Simulation summary

Task: estimate the r2SCAN+U+rVV10 result for monoclinic MgCrSi2O6 [C2/c, no. 15].
Answer: unit cell volume (Z = 4) 417.2 Å³

Q: What does DFT-LDA give for Au2Sn [I4/mcm]?
A: The unit cell volume is 245.1 Å³ and the number of formula units Z is 4.

Task: estimate the DFT (PBEsol) result for rhombohedral GeSi13 [R3, no. 146].
Answer: unit cell volume (hexagonal axes, Z = 3) 849.0 Å³

Q: What does PET-OMAD-S (machine-learned potential) give for Pd?
A: The unit cell volume is 58.14 Å³ and the number of atoms in the cell is 4.

Task: estimate the PET-OMat-S (machine-learned potential) result for CuIn2AsTe2 [I-4m2].
Answer: unit cell volume 367.7 Å³ and number of atoms in the cell 12

Q: What does HISS+SOC give for trigonal Ti3TaZn2C2 [P3m1, no. 156]?
A: The unit cell volume is 109.5 Å³ and the number of atoms in the cell is 8.

Task: estimate the PET-OMat-S (machine-learned potential) result for Ga2BP3 [P3m1].
Answer: unit cell volume (6 atoms) 106.0 Å³

Task: estimate the PET-MAD-S 1.6 (machine-learned potential) result for trigonal Ca3N2 [P-3m1, no. 164].
Answer: unit cell volume (Z = 1) 86.37 Å³